Computed values

Within revPBE+D3, antimonselite (Sb$_{2}$Se$_{3}$) is found to have an E$_{form}$ of -0.27 eV atom⁻¹. Experimentally, it has a formation enthalpy of -30.5 kcal/mol (298 K, high-temperature calorimetry).

CaMg₇SeSTe₆ in Pm was studied in r2SCAN, where its E$_{form}$ equals -1.24 eV atom⁻¹.

Pt$_{2}$CrAl in #123 was studied in r2SCAN, where its E$_{form}$ equals -0.73 eV atom⁻¹.

Ti$_{4}$Co$_{2}$Ge$_{5}$ in #72 was studied in r2SCAN, where its E$_{form}$ equals -0.46 eV atom⁻¹.

Within r2SCAN, La$_{6}$AgAu$_{3}$ in #11 is found to have an E$_{form}$ of -0.57 eV atom⁻¹.

Within r2SCAN, K$_{4}$Cd$_{4}$W$_{3}$MoTe$_{8}$Cl$_{12}$ in #146 is found to have an E$_{form}$ of -1.11 eV atom⁻¹.

HfCu3S4 in P-43m was studied in LDA, where its E$_{form}$ equals -0.68 eV atom⁻¹.

ZnGeN2 in I-42d was studied in LDA, where its E$_{form}$ equals -0.62 eV atom⁻¹.

MgNi5Zn4 in P4/mmm was studied in r2SCAN, where its E$_{form}$ equals -0.22 eV atom⁻¹.

A configurationally random alloy of V$_{0.75}$Sc$_{0.25}$B$_{2}$ in #191 was studied in r2SCAN, where its E$_{form}$ equals -0.80 eV atom⁻¹.

Within HSE06, LiCu$_{2}$VSe$_{4}$ in #111 is found to have an E$_{form}$ of -0.78 eV atom⁻¹.

CaYCuSi3 in Fmmm was studied in r2SCAN, where its E$_{form}$ equals -0.67 eV atom⁻¹.

CeCuOSe in #129 was studied in r2SCAN, where its E$_{form}$ equals -2.17 eV atom⁻¹.

Within r2SCAN, CoInTiS$_{3}$ in #11 is found to have an E$_{form}$ of -0.94 eV atom⁻¹.

Cd$_{2}$Hg$_{4}$STe$_{5}$ in #156 was studied in SOGGA, where its E$_{form}$ equals -0.18 eV atom⁻¹.

Within r2SCAN, Na$_{4}$SeO$_{5}$ in #2 is found to have an E$_{form}$ of -1.49 eV atom⁻¹.